Simulation summary

Compound & Space group & System & Theory & Remark & Result \\
\hline
Rh2NiSb & I4/mmm & - & r2SCAN & - & zz component of the Rh electric-field-gradient tensor in its principal axis system 2.96 ×10²¹ V/m²; asymmetry parameter of the electric field gradient at Rh 0.11; zz component of the Ni electric-field-gradient tensor in its principal axis system -2.69 ×10²¹ V/m²; asymmetry parameter of the electric field gradient at Ni 0.50; absolute value of eQV_zz/h at the nickel nucleus 10.5 MHz; highest Ni NQR frequency 5.48 MHz \\
PbLuMn$_2$Te$_8$ & #99 & wavelength: 633, thickness: 10 & PBEsol & - & smallest eigenvalue of the plasma frequency tensor 0.38 eV; ratio of the second-largest to the largest principal plasma energy 1; reflectance at 633 nm 35 %; −Re(ε)/Im(ε) at a wavelength of 633 nm 0.00; lightness L* 67; CIELAB red–green component 0.00 \\
cadmium phosphorus triselenide & #12 & - & r2SCAN+rVV10 & - & zz component of the Cd electric-field-gradient tensor in its principal axis system -1.92 ×10²¹ V/m²; asymmetry parameter of the electric field gradient at Cd 0.44; zz component of the P electric-field-gradient tensor in its principal axis system -0.034 ×10²¹ V/m²; asymmetry parameter of the electric field gradient at P 0.39 \\
CaAu$_4$Ga$_4$ & #137 & - & r2SCAN & - & interband imaginary permittivity ε″ at 0.5 eV 101; interband imaginary permittivity ε″ at 0.75 eV 68; interband imaginary permittivity ε″ at 1 eV 46; interband imaginary permittivity ε″ at 1.25 eV 35; interband imaginary permittivity ε″ at 1.5 eV 27; interband imaginary permittivity ε″ at 2 eV 21 \\
Sr2PdHfO6 & P21/c & at 300 K & r2SCAN & - & phonon frequency at 50% of cumulative κ$_{lat}$ (grain size 100 nm) 82 1/cm; phonon frequency at 90% of cumulative κ$_{lat}$ (grain size 100 nm) 333 1/cm \\
Y$_2$MnF$_8$ & #12 & - & r2SCAN+U & - & zz component of the Y electric-field-gradient tensor in its principal axis system 5.78 ×10²¹ V/m²; asymmetry parameter of the electric field gradient at Y 0.40; zz component of the Mn electric-field-gradient tensor in its principal axis system 4.94 ×10²¹ V/m²; asymmetry parameter of the electric field gradient at Mn 0.15; absolute value of eQV_zz/h at the manganese nucleus 39.4 MHz; highest Mn NQR frequency 11.8 MHz \\
Ag$_2$AuGa & #123 & - & r2SCAN & - & density of electronic states at ε$_F$ 0.30 per eV per atom \\
ytterbium & #194 & - & r2SCAN & - & occupation n_5d per Yb atom 1.5; band center ε_5d − E$_F$ of occupied Yb states -1.19 eV; occupation n_4f per Yb atom 13.8; band center ε_4f − E$_F$ of occupied Yb states -0.37 eV \\
In$_2$C & #194 & - & r2SCAN+SOC & - & heat of formation 0.67 eV atom⁻¹ \\
ScMnFe$_2$C & #123 & neutral $\mathrm{Sc_{Mn}}$ center, simulation box of 40 atoms & r2SCAN & - & DOS within ~0.4 eV of E$_F$ 0.822 states/eV per atom; spin polarization near E$_F$ -36.72 %; net μ$_{spin}$ per cell 21.23 Bohr magnetons; largest local magnetic moment (spin contribution) 2.437 Bohr magnetons \\
Sr$_3$Co$_2$Ge$_7$ & #65 & - & r2SCAN & - & minimum Co–Ge interatomic distance 2.34 angstrom; minimum Sr–Ge interatomic distance 3.08 angstrom \\
Sc$_3$PtAl$_3$Ge$_2$ & #189 & - & PBEsol+SOC & - & superconducting critical temperature T$_c$ at μ* = 0.10 2.2 K; superconducting critical temperature T$_c$ at μ* = 0.16 0.58 K \\
orthorhombic NaSc(SeO3)2 & Pnma, No. 62 & - & r2SCANh & - & heat of formation -1.87 eV atom⁻¹ \\
MnOF & Pm & - & HSE06 & - & maximum magnitude of the atomic-sphere moment μ(Mn) 3.60 Bohr magnetons; maximum magnitude of the atomic-sphere moment μ(O) 0.18 Bohr magnetons \\
FrCaAlF$_6$ & #74 & - & r2SCAN & - & E above hull 0.0 meV/atom; ρ$_{calc}$ 4.52 g/cm3; heat of formation with spin-orbit effects included -3.836 eV atom⁻¹ \\
LaRhGeF & P4/nmm & - & r2SCAN & - & real part of the relative permittivity at 633 nm 2.9; imaginary part of the dielectric function at 633 nm 17 \\
amorphous Ti75Si13W12 oxide & - & - & r2SCAN with HSE06's shift & a learned potential made the glass & calculated optical band gap (Tauc) 4.097 eV; refractive index at 633 nm 2.175 \\
SrYPt$_2$ & #123 & - & r2SCAN & - & density of electronic states at ε$_F$ 0.45 per eV per atom \\
BaMg$_7$Ag$_5$ & #44 & - & r2SCAN & - & interband imaginary permittivity ε″ at 0.5 eV 173; interband imaginary permittivity ε″ at 0.75 eV 74; interband imaginary permittivity ε″ at 1 eV 34; interband imaginary permittivity ε″ at 1.25 eV 19; interband imaginary permittivity ε″ at 1.5 eV 13; interband imaginary permittivity ε″ at 2 eV 6.9 \\
CrMo$_2$Te$_6$ & #12 & - & r2SCAN+rVV10 & - & minimum Mo–Te interatomic distance 2.69 angstrom; minimum Cr–Te interatomic distance 2.70 angstrom \\
Ti$_2$Pd$_3$ & #63 & neutral $\mathrm{V_{Ti}}$ center, Ti-rich & r2SCAN & - & unrelaxed defect formation energy 2.72 eV \\
Hf$_3$S$_5$Te & #156 & - & optB88-vdW & - & cell volume per atom 23.3 A^3/atom \\
Ca$_2$ZnSO$_6$ & #148 & - & PBEsol & doubtful & G$_H$ 48.91 GPa; polycrystalline Young's modulus (Hill) 133.2 GPa; Poisson's ratio ν$_H$ in the Hill approximation 0.361; longitudinal wave speed c$_L$ in a polycrystal 7.062 km s⁻¹; v$_t$ (polycrystal) 3.292 km s⁻¹; θ$_D$ from elastic constants 511.1 K \\
NdNi2B2C & I4/mmm & neutral Nd vacancy, 30-atom cell & PBEsol & - & DOS within ~0.4 eV of E$_F$ 1.044 states/eV per atom; spin polarization near E$_F$ 69.99 %; net μ$_{spin}$ per cell 12.58 Bohr magnetons; largest local magnetic moment (spin contribution) 2.887 Bohr magnetons \\
orthorhombic platinum silicide & - & $\mathrm{Sc_{Pt}}$ center, site fraction 1/16 & HSE06 & - & DOS within ~0.4 eV of E$_F$ 0.214 states/eV per atom \\
Cs$_2$BaCaZnSe$_4$ & #8 & under biaxial strain of +3% in the (010) plane & PBEsol & - & lowest zone-centre optic mode frequency (negative when imaginary) 23.43 1/cm; average electronic part of the relative permittivity 4.518; mean long-wavelength refractive index 2.126 \\
LiCa2AgCl6 & R3 & - & HSE06+BSE & - & ground-state direct-exciton binding energy 1.407 eV; E$_X$ (lowest bright state) 3.886 eV; reflectance at 589 nm 9.006 %; refractive index at 589 nm 1.857 \\
Y2MgZn4Ga3 & P-4m2 & - & r2SCAN & - & real part of the relative permittivity at 633 nm 0.63; imaginary part of the dielectric function at 633 nm 22 \\
LaPdIn$_5$ & #123 & - & r2SCAN & - & elastic stiffness C11 117 GPa; elastic stiffness C12 35.1 GPa; elastic stiffness C13 43.8 GPa; elastic stiffness C33 113 GPa; elastic stiffness C44 26.6 GPa; elastic stiffness C66 33.0 GPa \\
Y4ScRh5 & P4/mmm & (001) surface, ending in half a plane of Y over Rh and Sc & r2SCAN & - & work function 2.37 eV \\
Mg$_2$NiIn$_8$ & #123 & - & r2SCAN & - & electrical resistivity due to phonon scattering at 300 K in the direction of highest conductivity (r²SCAN plus any spin-orbit coupling correction) 14.99 μΩ·cm \\
cesium plutonyl chloride & #12 & - & r2SCAN+rVV10 & - & high-frequency edge of the phonon DOS 957 1/cm; frequency of the highest longitudinal optical (LO) mode at the Γ point 957 1/cm; phonon band centre 185 1/cm; Debye temperature from the first moment of the phonon density of states 355 K; maximum phonon gap width Δω$_{max}$ 518 1/cm; energy of zero-point lattice vibrations 34.4 meV/atom \\